Calculated properties

Compound & Space group & Functional & Remark & Result \\
\hline
triclinic Ag3Cu3P2S8 & P1, no. 1 & r2SCAN & signs depend on the cell's orientation & Pockels tensor component r42 0.70 pm/V; Pockels tensor component r32 -0.61 pm/V; Pockels tensor component r23 0.53 pm/V; Pockels tensor component r13 -0.50 pm/V; Pockels tensor component r43 -0.49 pm/V; Pockels tensor component r22 -0.47 pm/V \\
monoclinic AsBFH4NO4 & Cc, no. 9 & r2SCAN and r2SCAN+rVV10 & signs depend on the cell's orientation & Pockels tensor component r31 -1.89 pm/V; Pockels tensor component r42 -1.39 pm/V; Pockels tensor component r33 1.33 pm/V; Pockels tensor component r53 -1.27 pm/V; Pockels tensor component r21 1.17 pm/V; Pockels tensor component r62 1.04 pm/V \\
tetragonal PdRuSb2Ti2 & I-42d, no. 122 & r2SCAN & signs depend on the cell's orientation & Pockels tensor component r63 1.68 pm/V; Pockels tensor component r41 1.32 pm/V \\
tetragonal BaP2Si2 & P42mc, no. 105 & r2SCAN & signs depend on the cell's orientation & Pockels tensor component r33 -2.99 pm/V; Pockels tensor component r51 -0.50 pm/V; Pockels tensor component r13 -0.35 pm/V \\
Ag2AlSbS4 & P1 & r2SCAN & signs depend on the cell's orientation & Pockels tensor component r42 -3.19 pm/V; Pockels tensor component r41 -3.17 pm/V; Pockels tensor component r22 -2.47 pm/V; Pockels tensor component r33 -2.37 pm/V; Pockels tensor component r43 -2.03 pm/V; Pockels tensor component r61 1.65 pm/V \\
monoclinic TlVO2(SO4)·3H2O & P21, no. 4 & r2SCAN & signs depend on the cell's orientation & Pockels tensor component r63 1.20 pm/V; Pockels tensor component r52 1.00 pm/V \\
half-Heusler RhSbTi & - & r2SCAN & signs depend on the cell's orientation & Pockels tensor component r41 -1.24 pm/V \\
Zn3Al2Te6 & R3 & r2SCAN and r2SCAN+rVV10 & signs depend on the cell's orientation & Pockels tensor component r33 -3.88 pm/V; Pockels tensor component r51 1.53 pm/V; Pockels tensor component r13 1.44 pm/V; Pockels tensor component r11 0.48 pm/V; Pockels tensor component r41 0.15 pm/V; Pockels tensor component r22 -0.05 pm/V \\
Al2TiO5 & Cmc21 & r2SCAN & signs depend on the cell's orientation & Pockels tensor component r51 -2.75 pm/V; Pockels tensor component r33 -2.52 pm/V; Pockels tensor component r42 -1.14 pm/V; Pockels tensor component r13 -0.57 pm/V; Pockels tensor component r23 -0.57 pm/V \\
orthorhombic Ga2STe2 & Imm2, no. 44 & r2SCAN and r2SCAN+rVV10 & signs depend on the cell's orientation & Pockels tensor component r51 5.44 pm/V; Pockels tensor component r13 4.24 pm/V; Pockels tensor component r23 -3.65 pm/V; Pockels tensor component r42 -3.52 pm/V; Pockels tensor component r33 1.87 pm/V \\
rhombohedral GaInO4Zn & R3m, no. 160 & r2SCAN & signs depend on the cell's orientation & Pockels tensor component r33 -0.64 pm/V; Pockels tensor component r51 0.42 pm/V; Pockels tensor component r13 -0.08 pm/V; Pockels tensor component r22 0.04 pm/V \\